| formula | symmetry | method | result |
|---|---|---|---|
| yttrium molybdenum boride YMoB4 | #55 | DFT (r2SCAN) | cell volume V (24 atoms) 254.2 Å³; volume per atom 10.59 Å³ |
| platinum palladium nickel silicide PtPd2NiSi4 | #6 | SevenNet-0 (machine-learned potential) | unit cell volume (Z = 1) 115.7 Å³ |
| antifluorite K2S | - | DFT (LDA) | volume of the unit cell (12 atoms) 373.4 Å³; volume per atom 31.12 Å³ |
| cesium potassium silver oxide CsK2AgO2 | #139 | PET-OMat-S (machine-learned potential) | cell volume 299.7 Å³; number of atoms in the cell 12 |
| Na8Sr3MgNi4F24 | P1 | r2SCAN+U | conventional cell volume (Z = 1) 504.4 Å³ |
| CdSiAsN | #24 | DFT (r2SCAN) | unit cell volume 281.4 Å³; number of formula units Z 4 |
| KSc4SbAs2Te2 | #166 | DFT (r2SCAN) | conventional cell volume (hexagonal axes, Z = 3) 772.5 Å³ |
| Ca-La-Pd-Zn compound CaLaPdZn | #216 | hybrid DFT (HSE06) | conventional cell volume 396.6 Å³; number of formula units Z 4 |